First-principles data

Compound	Symmetry	Case	Theory	Coefficient of the T-linear term in the electronic heat capacity [mJ/(mol K²)]	experiment
Pd3Ca2O5	Cmmm	at 15 GPa	PBEsol+DMFT	4.94	-
AlCo3Y2	R-3m	-	PBEsol+DMFT	16.530	-
GaAl3Co4Ge4	I4mm	-	PBEsol+DMFT	24.74	-
Fe7Hf2	C2/m	+3.38% shear strain between [100] and [010]	PBEsol+DMFT	158.31	-
Al3Co2W3	P-62m	-	PBEsol+DMFT	9.464	-
Zn2CuTa	-	thin film exposing the (110) face, about 8 Å thick, with Ni for the outermost Cu	PBEsol+DMFT	5.184	-
Ni5Co3B8	Cm	-	PBEsol+DMFT	27.28	-
Ga3Pd2RhY3	P-62m	-	PBEsol+DMFT	16.020	-
NbHf3CN3	Amm2	-1% biaxial strain in the (001) plane	PBEsol+DMFT	5.976	-
Co5Cr	P4/mmm	-	PBEsol+DMFT	50.940	-
VZr2Se6	P-31m	-	PBEsol+DMFT	47.133	-
titanium monofluoride (TiF)	R-3m	+2% biaxial strain in the (0001) plane, other dimensions held	PBEsol+DMFT	0.870	-
ordered Hf1.5Ti0.5Fe	Amm2	on the lattice of Hf3TiRu2	PBEsol+DMFT	14.889	-
Ti3VC2Sb2	P3m1	-	PBEsol+DMFT	9.856	-
PtPd8Sn2	-	(001) film, about 12 Å thick (on the ordered crystal's own axes)	PBEsol+DMFT	10.99	-
TiCoCu	I4mm	+0.8% biaxial strain in the (001) plane	PBEsol+DMFT	10.788	-
NbCaGe	I4/mmm	-	PBEsol+DMFT	5.418	-
NiW3Ta2	C2	at 8 GPa	PBEsol+DMFT	13.644	-
dichromium nitride (Cr2N)	P4_2/mnm	-	PBEsol+DMFT	14.820	-
niobium diselenide (NbSe2)	C2/m	-	PBEsol+DMFT	4.758	NbSe2 (2H, P63/mmc): Sommerfeld coefficient 18.51 mJ/(mol K²)
InAuNi	Imma	+0.8% uniaxial strain along [010]	PBEsol+DMFT	3.543	-
CoFeSi	P-62m	-	PBEsol+DMFT	65.04	-
VTa2	P4/mmm	-	PBEsol+DMFT	13.731	-
Hf2FeCo6	C2/m	-	PBEsol+DMFT	97.92	-
Zn2RuCa	P4/mmm	-	PBEsol+DMFT	4.664	-
CoFeMn2	I4/mmm	-	PBEsol+DMFT	28.504	-
Pt5Rh	P4/mmm	-	PBEsol+DMFT	30.324	-
V5Mn6Si	Cmmm	(010) surface, 6.0 Å film	PBEsol+DMFT	51.65	-
RhCo4	I4/m	+1% biaxial strain in the (001) plane	PBEsol+DMFT	66.80	-
Co7Al	Fm-3m	-	PBEsol+DMFT	91.92	-
AuNi2	P-3m1	on the lattice of Rh2Au	PBEsol+DMFT	94.68	-
BiAgPd3Ni3	Amm2	-	PBEsol+DMFT	50.048	-